First-principles data

Calculations on Ga2Ba4NaB8O18Br3 (space group P42nm) with r²SCAN yield a cell volume V (Z = 2) of 1037 Å³ and a volume per atom of 14.40 Å³.
With BEEF-vdW, we obtain for cubic perovskite potassium manganese fluoride a cell volume V (Z = 1) of 79.50 Å³.
Calculations on RbCs2Te3 (space group C2/m) with HSEsol yield a cell volume V (Z = 4) of 1137 Å³ and a volume per atom of 47.39 Å³.
Calculations on ZnTiSi (space group Cmcm) with GGA-PBEsol yield a cell volume V (Z = 4) of 175.0 Å³ and a volume per atom of 14.58 Å³.
Calculations on RuTaLiSi (space group F-43m) with SG4 yield a cell volume V of 214.5 Å³ and a number of atoms in the cell of 16.
With PET-OMAD-S (machine-learned potential), we obtain for Ba3Zr2O7 (space group I4/mmm) a cell volume V of 379.6 Å³, a number of formula units Z of 2 and a volume per atom of 15.82 Å³.
With r²SCAN, we obtain for SnGaSbO6 (space group P42nm) a cell volume V (Z = 2) of 201.2 Å³.
With GGA-PBEsol, we obtain for TiZrSrBaO6 (space group Pmm2) a cell volume V of 134.1 Å³ and a number of atoms in the cell of 10.
Calculations on TaVN2 (space group Imm2) with MACE-MPA-0 (machine-learned potential) yield a cell volume V (Z = 2) of 79.72 Å³.
Calculations on AlGa2AgLa (space group I-4m2) with GGA-PBEsol yield a cell volume V of 198.8 Å³ and a number of formula units Z of 2.
With r²SCAN, we obtain for Sn3GaPd2Ca2 (space group Cm) a cell volume V (16 atoms) of 353.8 Å³ and a volume per atom of 22.11 Å³.
With MACE-MPA-0 (machine-learned potential), we obtain for SnZrHf (space group P4/nmm) a cell volume V of 136.5 Å³, a number of formula units Z of 2 and a volume per atom of 22.76 Å³.
Calculations on ZnRbP3O9 (space group R32) with r²SCAN yield a cell volume V (hexagonal axes) of 672.0 Å³ and a number of atoms in the cell of 42.
Calculations on Mo2Nb (space group P4/mmm) with rMS-RPBEl yield a cell volume V (Z = 2) of 97.56 Å³.
Calculations on Zn3HgS2Se2 (space group P3m1) with GGA-PBEsol yield a cell volume V of 177.9 Å³ and a number of formula units Z of 1.
Calculations on Li2FeInO4 (space group Pm) with r2SCAN+U yield a cell volume V of 94.80 Å³ and a number of formula units Z of 1.